Computed values

Formula  Space group  Functional  Incompressibility [GPa]  experiment
strontium cobalt iron oxide Sr2CoFeO6  #139  r2SCAN+U  142  -
copper sulfide Cu3S2  #113  r2SCAN  101  -
intermetallic CaSc2Rh3  #123  r2SCAN  114  -
In2S2Se  #9  PBEsol  22  -
barium strontium iron oxide BaSr11Fe8O24  #99  r2SCAN+U  120  -
intermetallic OsCuAl  #129  HSE06  192  -
intermetallic TiAuZn2  #123  MACE-MPA-0 (machine-learned potential)  118  -
strontium niobium oxide Sr4Nb5O15  #12  r2SCAN  196  -
hafnium aluminum carbide HfAl8C7  #166  r2SCAN  181  -
ZnIn2GeO6  #146  PBEsol  149  -
ordered Cu4Te0.5S2.5  #216  r2SCAN  89  -
Ag3GeS4  I-42m  MACE-MPA-0 (machine-learned potential)  48  -
1T-LiTiS2  -  r2SCAN  60  -
C11b MoSi2  -  PBEsol  221  bulk modulus = 210 GPa
Y8As4PS3  R-3m  r2SCAN  88  -
intermetallic Au3Cu  #194  r2SCAN  153  -
Zn3Cd3SeTe5  #156  PBEsol  46  -
intermetallic TaFeNiIr  #47  r2SCAN  248  -
wurtz-stannite AgCd2GaSe4  #31  PBEsol  55  -
LuSc2WRu4  I4/mmm  r2SCAN  193  -
intermetallic HfPdAgCd  #216  PBEsol  142  -
LiErP4O12  #15  r2SCAN  62  -
mercury platinum sulfide HgPt2S3  #164  r2SCAN  70  -
In3ClF2  #146  r2SCAN+rVV10  18  -